Calculated properties

Hf$_5$MnRu$_4$ (space group No. 123) by r²SCAN -> ΔE$_{hull}$ 28 meV atom⁻¹, energy of cohesion 6.71 eV per atom, density of states at the Fermi energy 0.31 per eV per atom, Sommerfeld constant without mass enhancement 7.3 mJ/(mol K²), ρ 13.53 g/cm^3, formation enthalpy with spin-orbit coupling -0.702 eV per atom
Pd$_2$AgZn$_3$ (space group No. 123) by r²SCAN -> ΔE$_{hull}$ 25 meV atom⁻¹, energy of cohesion 2.98 eV per atom, density of states at the Fermi energy 0.29 per eV per atom, Sommerfeld constant without mass enhancement 4.14 mJ/(mol K²), ρ 9.88 g/cm^3